First-principles data

Calculations on Sc2InS [R-3m] with r²SCAN yield a formation energy of -1.3 eV/atom.
With r²SCAN, we obtain for Lu2SnSe [R-3m] a formation energy of -1.3 eV/atom.
Calculations on La2Co [C2/m] with r2SCAN+rVV10 yield a formation energy of 0.0 eV/atom.
With r²SCAN, we obtain for Cs2BaP2O6 [R-3m] a formation energy of -2.6 eV/atom.
Calculations on Na3YF7 [Cm] with r²SCAN yield a formation energy of -3.2 eV/atom.
With r²SCAN, we obtain for YRh2P [Cmcm] a formation energy of -1.2 eV/atom.
With GGA-PBEsol, we obtain for SrCaZnP2 [Cmc2_1] a formation energy of -1.0 eV/atom.
With SevenNet-l3i5 (machine-learned potential), we obtain for HfZr2Pd4As4 [Pm] a formation energy of -0.8 eV/atom.